compound; space group; case; theory; remark; result
MoMnIr2; P4/mmm, No. 123; -; r2SCAN; -; "quadrupole coupling size (Mn) 12.5 MHz; highest NQR line (Mn) 3.75 MHz"
CaFe2Si4O12; C2, No. 5; -; r²SCAN+U; -; volume 11.3 Å³ per atom
Cs2BiF6; P-3m1; neutral F interstitial, 27-atom cell; HSE06; doubtful: the average over energy may be far from the value at the Fermi level itself, and can even change the other way; density of states within about 0.4 eV of the Fermi level 0.052 states/eV per atom
Ge0.943Pb0.057Te; R3m, No. 160; random substitutional alloy; HSE06; -; "calculated least direct gap 1.02 eV; calculated gap bowing -0.27 eV"
Chevrel-phase TlMo6Se8; -; -; r2SCAN; -; "elastic constant (C11) 61.1 GPa; elastic constant (C12) 32.6 GPa; elastic constant (C13) 25.3 GPa; elastic constant (C33) 127 GPa; elastic constant (C44) 22.1 GPa; elastic constant (C14) 6.5 GPa"
C18H10Cl2; P-1, No. 2; at 2 GPa; r²SCAN+rVV10; -; hole mass (harmonic mean over directions) 2.246 m_e
Hf3CoSi3; C2/m, No. 12; -; r2SCAN; -; elastic constant (C46) 1.0 GPa
MnAu2Zn2; C2/m; -; r2SCAN; -; resistivity times mean free path along worst axis 23.5 ×10⁻¹⁶ Ω m²
bismuth tantalate; I4_1/a, No. 88; -; r2SCAN; -; "electron Frohlich coupling 3.39; electron polaron binding 192 meV; hole Frohlich coupling 3.31; hole polaron binding 188 meV"
CrFe2SnC; C2/m, No. 12; -; r2SCAN; -; "mean Bader charge (Cr) 0.84 e; mean Bader charge (Fe) 0.49 e; mean Bader charge (Sn) -0.26 e; mean Bader charge (C) -1.56 e"
Cd2HgS3; P3m1, No. 156; -; r2SCAN; -; calculated band gap 0.76 eV
CsCdAsS3; P2_1/c, No. 14; -; r²SCAN+rVV10; -; "mean Bader charge (Cs) 0.84 e; mean Bader charge (Cd) 0.90 e; mean Bader charge (As) 0.78 e; mean Bader charge (S) -0.84 e"
YMnInTe3; Pnma, No. 62; -; r²SCAN+rVV10 shifted to the HSE06 gap; -; "calculated onset above band gap 0.18 eV; onset of direct absorption at 10 per μm 2.24 eV; direct absorption at 589 nm 4.9 per μm; efficiency of an ideal solar cell 0.5 μm thick by direct absorption 25.0 %"
LaMnN3; Cmcm, No. 63; -; r²SCAN shifted to the HSE06 gap; -; "calculated onset above band gap 0.23 eV; onset of direct absorption at 10 per μm 0.95 eV; efficiency of an ideal solar cell 0.5 μm thick by direct absorption 13.4 %"
Ti4Fe3Co; Pmmm; -; r2SCAN; -; volume 13.1 Å³ per atom
MoMn2GaN; P4/mmm, No. 123; -; r2SCAN; -; "permittivity at 633 nm (ε1) 5.3; permittivity at 633 nm (ε2) 24"
ScZrFe10; Pmmm, No. 47; -; r2SCAN; -; "mean Bader charge (Sc) 1.60 e; mean Bader charge (Zr) 1.61 e; mean Bader charge (Fe) -0.32 e"
YAsS3; Ama2; -; r²SCAN+rVV10; -; isochoric specific heat at 298 K 0.437 J/(g K)
SrLa3Ir; Imma, No. 74; -; r2SCAN; -; states at the Fermi level 1.12 per eV per atom
Sr3GeO5; P-43m; at 5 GPa; M11-L; -; calculated smallest direct gap 2.921 eV
BaSn; I4_1/amd, No. 141; -; r2SCAN; -; "absorption of a small sphere in water (400 to 700 nm) 15 μm²/μm³; absorption of a small sphere in water (700 to 1350 nm) 5.3 μm²/μm³"
LiGaSi; F-43m; -; r2SCAN; -; "mean Bader basin volume (Li) 3.4 Å³; mean Bader basin volume (Ga) 20.7 Å³; mean Bader basin volume (Si) 25.4 Å³"
Mn3P; Cmcm; (001) surface, 8.6 Å film; LDA; "not the ground state; doubtful"; net magnetic moment 1.35 μB per atom
Li2Mg6Pd; P-3m1; -; r2SCAN; -; "mean Bader basin volume (Li) 3.9 Å³; mean Bader basin volume (Pd) 54.5 Å³"
RhCu; Pm-3m, No. 221; -; r2SCAN; -; "density 10.79 g/cm³; mean distance to the nearest neighbour 2.553 Å; lattice constant a 2.948 Å; mean distance from the Cu site to its 8 nearest neighbours 2.553 Å"
Fm-3m Ag(110) on I-42d CuGaTe2(110); -; -; r²SCAN+rVV10 with HSE06 band edges; this method failed a lab check: a barrier's change between two metals on one substrate; "electron barrier 0.757 eV; hole barrier 0.443 eV"
Cs2Li4Br5Cl; I-42m, No. 121; +2.4% shear strain between [100] and [001]; r2SCAN; -; "energy relative to the unstrained cell 0.689 meV/atom; shear stress 0.315 GPa"
zincite (zinc oxide); -; defect pair of F substituting for O and F substituting for O; HSE06; -; net spin moment (charge +2) 0 μB
Ba3Pd9SbP2; P-3m1, No. 164; -; r2SCAN; -; calculated band gap 0.00 eV
B20 chromium monosilicide; -; (201) face; r2SCAN; -; surface energy 1.89 J/m²
Ag3TaTe2Se2; Cmm2, No. 35; mobile electrons; r²SCAN+SOC; -; "highest power factor over relaxation time (300 K) 12 ×10¹⁰ W/(m K² s); highest power factor over relaxation time (600 K) 19 ×10¹⁰ W/(m K² s); highest power factor over relaxation time (900 K) 20 ×10¹⁰ W/(m K² s)"
Ca2Mn2O2SSe; P1, No. 1; neutral vacancy on the O sublattice (site 2 of 2), 32-atom cell; HSE06; -; "mean outward shift of the defect site's first shell of neighbours -0.136 Å; largest shift of a host atom 0.199 Å"